FeCuCl6 (P2/c) by r2SCAN+rVV10 => unit-cell volume 357.9 Å³, number of atoms in the cell 16
UBaRb2Se4 (P2/m) by r2SCAN+rVV10 => unit-cell volume 275.3 Å³, number of formula units Z 1
CrAgTe2 (P-3m1) by DFT (PBEsol) => unit-cell volume (Z = 1) 91.56 Å³
Cu2TiMg (Fm-3m) by revTPSS => unit-cell volume (16 atoms) 228.1 Å³
europous carbonate (R3m) by DFT (PBE) => unit-cell volume (hexagonal axes, Z = 3) 198.2 Å³, volume per atom 13.21 Å³
CoMnFe2Sr2Si4 (C222) by SevenNet-0 (machine-learned potential) => unit-cell volume 343.9 Å³, number of atoms in the cell 20
TlAsP2Se6 (P2_1) by MACE-MPA-0 (machine-learned potential) => unit-cell volume (Z = 2) 609.8 Å³
Pd4CoB (I4/m) by r2SCAN meta-GGA => unit-cell volume (12 atoms) 160.3 Å³
Ru2RhSb3S3 (Pc) by DFT (PBE) => unit-cell volume 344.2 Å³, number of atoms in the cell 18
ordered Mg0.2Zn0.8S0.4Se0.6 (R3m) by DFT (PBEsol) => unit-cell volume (hexagonal axes, 30 atoms) 653.9 Å³
CdSiH3F3 (Pmmm) by DFT (PBEsol) => unit-cell volume 110.7 Å³, number of atoms in the cell 8
V2CaB6 (P6/mmm) by DFT (PBE) => unit-cell volume (Z = 1) 81.36 Å³
YCdRbBr5Cl (P1) by r2SCAN meta-GGA => unit-cell volume 333.6 Å³, number of atoms in the cell 9
ordered AlAs0.5Sb0.5 (P-4m2) by vdW-DF-cx => unit-cell volume 106.0 Å³, number of atoms in the cell 4
SrSb2SnO6 (R3) by DFT-LDA (remark: doubtful: it relaxed to a cell whose proportions differ from the given one's by over 8%) => unit-cell volume (hexagonal axes) 444.0 Å³, number of formula units Z 3, volume per atom 14.80 Å³
LaH2I (R-3m) by rev-vdW-DF2 => unit-cell volume (hexagonal axes) 492.4 Å³, number of formula units Z 6, volume per atom 20.51 Å³
ZnIBr (P222_1) by r2SCAN+rVV10 => unit-cell volume (6 atoms) 195.2 Å³
Ba2Ag5Al4Ge (Amm2) by r2SCAN meta-GGA => unit-cell volume (24 atoms) 533.3 Å³
AuRuCa2O6 (R3) by MACE-MPA-0 (machine-learned potential) => unit-cell volume (hexagonal axes) 397.1 Å³, number of formula units Z 3
MnCu5As (P4/mmm) by DFT (PBEsol) => unit-cell volume 92.84 Å³, number of formula units Z 1
Al2GaSb3 (I-4m2) by DFT (PBEsol) => unit-cell volume 349.3 Å³, number of formula units Z 2
V4Lu3PbO16 (I-4) by r2SCAN meta-GGA => unit-cell volume (Z = 4) 1253 Å³
Ba15PbZr12Ti4O48 (R3m) by r2SCANh => unit-cell volume (hexagonal axes) 3427 Å³, number of atoms in the cell 240, volume per atom 14.28 Å³
CdLiRbO2 (P3m1) by DFT (PBEsol) => unit-cell volume (5 atoms) 76.59 Å³, volume per atom 15.32 Å³